crystal & symmetry & case & method & median free path (heat carriers) [nm] & median speed (heat carriers) [km/s] & median lifetime (heat carriers) [ps] \\
\hline
pyrite-type zinc peroxide & - & at 600 K & r²SCAN & 19 & 3.4 & 6.0 \\
NaSmCoWO6 & P21 & at 600 K & r2SCAN+U & 18 & 2.7 & 6.3 \\
MgGaF$_{5}$ & P2$_{1}$2$_{1}$2$_{1}$ & at 300 K & r²SCAN & 24 & 2.9 & 6.2 \\
Mg$_{5}$CdS$_{6}$ & C2/m & at 600 K & r²SCAN & 11 & 3.5 & 3.3 \\